DFT results

Compound; Space group; Theory; Remark; Result
orthorhombic SnCrAuSe3; Cmcm; r²SCAN with spin–orbit coupling; -; orbital magnetic moment of chromium with spins along the b axis -0.011 μ_B
hexagonal Ti5Si3B; P63/mcm; r²SCAN; -; "mass per unit volume 4.43 g cm⁻³; decomposition energy (negative if stable) 33 meV atom⁻¹; cohesive energy 5.67 eV per atom; DOS at E_F 0.70 per eV per atom"
CaSn5Te6; C2/m; r²SCAN with spin–orbit coupling; The undoped crystal's own electrons and holes change the coefficient by 10 μV/K or more up to 10¹⁸ per cm³ at 600 K and up to 10¹⁹ at 900 K, and the second set's often at heavier doping and lower temperature too. Those values hang on the gap, and on giving electrons and holes the same relaxation time. r2SCAN usually makes a gap too narrow. HSE06 gives these bands a gap of 0.51 eV; "intrinsic thermopower along the third most conductive direction at room temperature 22 μV K⁻¹; intrinsic thermopower along the third most conductive direction at 600 K -11 μV K⁻¹; intrinsic thermopower along the third most conductive direction at 900 K 102 μV K⁻¹"
rhombohedral Ti3Cu2P6TeO24; R3; r²SCAN; -; "shortest P–O bond length 1.52 angstrom; shortest Ti–O bond length 1.89 angstrom; shortest Te–O bond length 2.09 angstrom; shortest Cu–O bond length 2.21 angstrom"
hexagonal Ga2MnNb6; P-62m; r²SCAN with spin–orbit coupling; -; "magnetocrystalline anisotropy K -0.11 MJ/m³; magnetocrystalline anisotropy (MCA) -0.11 meV per magnetic atom"
tetragonal WTa5; P4/mmm; r²SCAN; -; "free-carrier plasma energy without interband screening 7.32 eV; lowest principal unscreened plasma frequency 5.79 eV; ħω of the lowest plasmon 22.71 eV; localized surface plasmon resonance quality factor −ε_1/ε_2 at 633 nm 0.06; fraction of incident sunlight absorbed by an opaque specimen 34 %; light transmittance τ_v of a 10 nm layer 33 %"
monoclinic Rh6Ti3Zr; P21/m; r²SCAN; -; "principal component of the electric field gradient at the zirconium site -2.81 ×10²¹ V/m²; EFG asymmetry parameter η at the Zr site 0.14; abs(C_Q) for Zr 11.9 MHz; highest nuclear quadrupole resonance frequency of zirconium 3.57 MHz"
tetragonal GaMnSc2; P4/mmm; PBEsol+DMFT; -; "long-time d-shell moment in the paramagnet (maximum over sites) 3.074 μ_B; max. instantaneous d moment 3.340 μ_B"
triclinic NbAg2KBr8; P-1; r²SCAN with spin–orbit coupling; -; "spin-splitting energy ΔE (VB) 0.00 meV; valence-band spin-splitting strength α_v 0.00 eV Å; SOC-induced conduction-band spin splitting 0.00 meV; k-linear conduction-band spin-splitting coefficient 0.00 eV Å"
orthorhombic MnZrSi2; Immm; r²SCAN; -; "44 component of the elastic stiffness tensor in Voigt notation 125 GPa; 55 component of the elastic stiffness tensor in Voigt notation 102 GPa; 66 component of the elastic stiffness tensor in Voigt notation 105 GPa"
rhombohedral Mn3ZnO7; R-3; r²SCAN+U; -; "⟨V_Bader⟩(Zn) 10.6 Å³; ⟨V_Bader⟩(Mn) 6.7 Å³; ⟨V_Bader⟩(O) 12.4 Å³"
tetragonal FeVNb2; P4/mmm; r²SCAN; -; net magnetic moment μ 0.10 μ_B/atom